chromium cobalt telluride (CrCo2Te4) in C2/m, monoclinic was studied in DFT (r2SCAN) (remark: doubtful: it includes the strain energy of another functional's geometry), where its formation energy per atom equals -0.19 eV per atom.
The (1 1 0) face of titanium aluminum antimonide (Ti5AlSb2) in I4/mcm, tetragonal was studied in DFT (r2SCAN), where its surface energy equals 1.51 J/m^2.
LiNbOsPb in F-43m was studied in DFT (PBEsol), where its c44 equals 73.97 GPa, its Poisson's ratio (Hill) equals 0.344, its v_L (polycrystal) equals 4.386 km s⁻¹, its S-wave velocity of the polycrystalline material equals 2.140 km s⁻¹ and its Debye temperature (elastic) equals 282.8 K.
Within r2SCAN+DMFT at 600 K, paramagnetic, sodium vanadium oxide (Na2VO3) in Pnma, orthorhombic is found to have a maximum single-axis long-lived local moment of the paramagnetic phase from DMFT of 0.99 μ_B.
BaAg2GeSeS3 in Cm, monoclinic was studied in r2SCAN+rVV10, where its energy spacing of the two uppermost valence bands equals 1.35 eV.
Within DFT (PBEsol), Au3TaSe4 in P-43m is found to have a lowest zone-center optical phonon frequency (negative if imaginary) of 32.38 cm-1.
Within mBEEF, a neutral Cd-on-Al antisite (site 1 of 2) in CdAl2SnO6 in R3 (40-atom cell, from the pure elements) (remark: doubtful: it includes the strain energy of another functional's geometry) is found to have an energy of formation of 8.07 eV.
Interstitial O in scheelite-type LuVO4 in I41/a was studied in r2SCAN with HSE06 band edges, where its 0–0 transition energy for hole capture starting from charge state -2 equals 2.59 eV, its Franck–Condon shift for hole capture at charge -2 equals 1.17 eV, its ⟨ħω⟩ (h⁺ capture, initial q = -2) equals 38 meV, its HR factor S, lower limit (h⁺ capture, charge state -2) equals 30.7, its classical hole capture barrier from the configuration coordinate diagram (initial charge -2) equals 0.44 eV and its emission peak energy for radiative hole capture in charge state -2 equals 1.43 eV.
Within hybrid DFT (HSE06), Yb2Ti2O5Se2 in C2/m, monoclinic is found to have a computed band-gap energy of 0.87 eV.
calcium magnesium gold germanide (Ca2MgAu3Ge4) in P-4m2, tetragonal was studied in DFT (r2SCAN), where its principal EFG component V_zz at the Ca site equals 1.56 ×10²¹ V/m², its EFG asymmetry parameter η at the Ca site equals 0.26, its absolute value of the nuclear quadrupole coupling constant of calcium equals 1.54 MHz, its Ca NQR frequency ν_NQR (highest line) equals 0.328 MHz, its principal EFG component V_zz at the Mg site equals -0.76 ×10²¹ V/m² and its EFG asymmetry parameter η at the Mg site equals 0.00.
lead aluminum osmium oxide (PbAlOsO6) in P312, trigonal was studied in r2SCAN shifted to the HSE06 gap, where its refractive index n (λ → ∞) equals 3.35, its high-frequency dielectric constant equals 11.2, its refractive index at a wavelength of 589 nm equals 2.72, its birefringence Δn at long wavelengths equals 0.268, its optical birefringence at 589 nm equals 0.077 and its absorption threshold for vertical transitions at α = 1 μm⁻¹ equals 0.89 eV.
Within DFT (r2SCAN), Zr2Ti3Co2 in C2/m is found to have an average net Bader charge per Zr atom of 1.06 e, an average net Bader charge per Ti atom of 0.68 e and an average net Bader charge per Co atom of -2.08 e.
nickel cobalt oxide (NiCoO3) in P-1, triclinic was studied in r2SCAN+U, where its elastic constant C45 equals -0.3 GPa, its elastic constant C46 equals 2.7 GPa and its elastic constant C56 equals -3.7 GPa.
calcium nickel arsenide (Ca2Ni12As7) in P-6, hexagonal was studied in DFT (r2SCAN), where its Ca-3d N(E_F) per eV per Ca atom equals 0.39, its Ni-3d N(E_F) per eV per Ni atom equals 0.83, its As-4s N(E_F) per eV per As atom equals 0.030 and its As-4p N(E_F) per eV per As atom equals 0.47.
Within DFT (r2SCAN), Cd4SeSPo2 in I-4, tetragonal is found to have a cell parameter a of 6.382 Å, a cell length c of 12.67 Å, a theoretical density of 6.300 g/cm^3 and an avg. NN distance r_NN of 2.667 Å.
NaInSe2 (10-14) (R-3m) with a Bi2O2Se (103) (I4/mmm) overlayer was studied in r2SCAN+rVV10 with HSE06 band edges, where its VBO (Bi2O2Se − NaInSe2) equals 0.127 eV.
intermetallic Ca6Pd2Bi in Immm, orthorhombic was studied in DFT (r2SCAN), where its computed band-gap energy equals 0.00 eV.
potassium lithium titanium fluoride (KLi3Ti2F12) in R-3c, rhombohedral was studied in DFT (r2SCAN), where its bulk modulus B_0 equals 23 GPa.
iron hafnium antimonide (Fe2HfSb) in Fm-3m, cubic was studied in DFT (r2SCAN), where its Drude plasma frequency equals 3.42 eV, its Fermi-surface rms average of v_F equals 4.92 ×10⁵ m/s and its product of resistivity and mean free path equals 21.8 ×10⁻¹⁶ Ω m².
an intermetallic Mn5Al(1 0 0) slab in Cmmm, orthorhombic (d_slab = 3.9 Å) was studied in PBEsol+SOC (remark: doubtful), where its magnetization M equals 0.11 μ_B/atom.
intermetallic VRu2Ir in Amm2, orthorhombic was studied in DFT (r2SCAN), where its total DOS at the Fermi energy calculated with SOC equals 0.99 per eV per atom and its E_coh with spin-orbit coupling equals 6.10 eV per atom.
Within DFT (r2SCAN), Ca3Tm2UN6 in C2/m is found to have a Tm 5d orbital occupancy per atom of 1.6, a centroid of the occupied Tm 5d PDOS (E_VBM = 0) of -1.84 eV, a U 6d orbital occupancy per atom of 2.0, a centroid of the occupied U 6d PDOS (E_VBM = 0) of -2.32 eV, a U 5f orbital occupancy per atom of 2.6 and a centroid of the occupied U 5f PDOS (E_VBM = 0) of -0.97 eV.
Within DFT (r2SCAN), magnesium platinum oxide (MgPtO2) in Cmmm, orthorhombic is found to have a Drude plasma frequency of 4.83 eV, a Fermi-surface rms average of v_F of 5.05 ×10⁵ m/s, a product of resistivity and mean free path of 16.1 ×10⁻¹⁶ Ω m², a lowest plasma frequency ω_p of 0.53 eV, a largest principal value of ω_p of 6.78 eV and a resistivity × MFP along the best axis of 9.63 ×10⁻¹⁶ Ω m².
Within r2SCAN, from the Fermi surface, intermetallic Tl4Pb2Bi in Immm, orthorhombic is found to have a mean plasma frequency of 6.34 eV.